Li4Y3Si4 [Immm]
functional: r2SCAN, from the optical spectrum
plasma energy of the free electrons: 2.70 eV

SbTe2 [P-3m1]
functional: r2SCAN+rVV10, from the optical spectrum
plasma energy of the free electrons: 5.02 eV

lithium scandium selenide LiSc4Se5 [R-3m]
functional: r2SCAN+rVV10, from the optical spectrum
plasma energy of the free electrons: 3.65 eV

Mg-Pd-Sn compound MgPd2Sn [Fm-3m]
functional: r2SCAN, from the optical spectrum
plasma energy of the free electrons: 7.57 eV

calcium platinum silicide CaPtSi [Pnma]
functional: r2SCAN+rVV10, from the optical spectrum
plasma energy of the free electrons: 4.24 eV

SrMgHg2 [Fm-3m], wavelength: 633, thickness: 10
functional: PBEsol, from the optical spectrum
plasma energy of the free electrons: 6.38 eV

Ca-Mg-In-Sn compound CaMgIn4Sn2 [P4/mmm]
functional: r2SCAN, from the optical spectrum
plasma energy of the free electrons: 7.55 eV

Mg-Rh-Al compound Mg6RhAl2 [P-62m]
functional: r2SCAN, from the optical spectrum
plasma energy of the free electrons: 5.15 eV

barium bismuth antimonide BaBi2Sb [P4/mmm]
functional: r2SCAN+rVV10, from the optical spectrum
plasma energy of the free electrons: 6.38 eV

calcium iridium silicide CaIr2Si2 [I4/mmm], wavelength: 633, thickness: 10
functional: PBE, from the optical spectrum
plasma energy of the free electrons: 4.39 eV

ordered Sr1.5Ca0.5TlN [Amm2], wavelength: 830, thickness: 10
functional: r2SCAN, from the optical spectrum
plasma energy of the free electrons: 2.76 eV

Fe2P-type Pt2Ge
functional: r2SCAN, from the optical spectrum
plasma energy of the free electrons: 4.29 eV

Cs2SeI4 [I4/mmm], wavelength: 633, thickness: 10
functional: r2SCAN, from the optical spectrum
plasma energy of the free electrons: 2.99 eV

Lu2B2N [R-3m]
functional: r2SCAN, from the optical spectrum
plasma energy of the free electrons: 3.87 eV

potassium tantalum oxide KTa2O5 [I4_1/amd]
functional: r2SCAN, from the optical spectrum
plasma energy of the free electrons: 3.22 eV

potassium radium fluoride KRa3F6 [R-3m]
functional: r2SCAN, from the optical spectrum
plasma energy of the free electrons: 1.76 eV

Sr-Mg-In compound Sr2Mg3In [P6_3/mmc]
functional: r2SCAN, from the optical spectrum
plasma energy of the free electrons: 3.01 eV

Mg-Pd-In compound MgPd2In2 [P-3m1]
functional: r2SCAN+rVV10, from the optical spectrum
plasma energy of the free electrons: 6.62 eV

sodium copper sulfide NaCu2S2 [R-3m]
functional: r2SCAN+rVV10, from the optical spectrum
plasma energy of the free electrons: 3.82 eV

protactinium zirconium sulfide Pa3ZrS4 [Pm-3m], wavelength: 633, thickness: 10
functional: r2SCAN, from the optical spectrum
plasma energy of the free electrons: 2.85 eV

Ca2GeAsN2 [P4mm], wavelength: 633, thickness: 20
functional: r2SCAN, from the optical spectrum
plasma energy of the free electrons: 4.95 eV

Na3Cu4S4 [C2/m]
functional: r2SCAN+rVV10, from the optical spectrum
plasma energy of the free electrons: 2.16 eV

lithium niobium oxide LiNb2O5 [Cmcm]
functional: r2SCAN, from the optical spectrum
plasma energy of the free electrons: 1.90 eV

lithium palladium antimonide Li2Pd2Sb [R-3m], wavelength: 633, thickness: 10
functional: PBE, from the optical spectrum
plasma energy of the free electrons: 5.49 eV

CaHgPb [P63mc]
functional: r2SCAN, from the optical spectrum
plasma energy of the free electrons: 2.29 eV

CaGeAs [Cmcm]
functional: r2SCAN, from the optical spectrum
plasma energy of the free electrons: 4.24 eV

InSb3Te2 [P-3m1]
functional: r2SCAN+rVV10, from the optical spectrum
plasma energy of the free electrons: 3.45 eV

K2Hf3Se3S3 [Cm], wavelength: 633, thickness: 10
functional: r2SCAN+rVV10, from the optical spectrum
plasma energy of the free electrons: 3.35 eV

Ca-Ni-Pd compound Ca3NiPd [C2/m]
functional: r2SCAN, from the optical spectrum
plasma energy of the free electrons: 2.84 eV

Hg-Cd compound Hg2Cd [I4/mmm], wavelength: 633, thickness: 10
functional: r2SCAN, from the optical spectrum
plasma energy of the free electrons: 7.50 eV

Y-Mg-Zn compound Y2Mg2Zn [I4/mmm]
functional: r2SCAN, from the optical spectrum
plasma energy of the free electrons: 3.46 eV

Y6B7F6 [Amm2]
functional: r2SCAN+rVV10, from the optical spectrum
plasma energy of the free electrons: 3.88 eV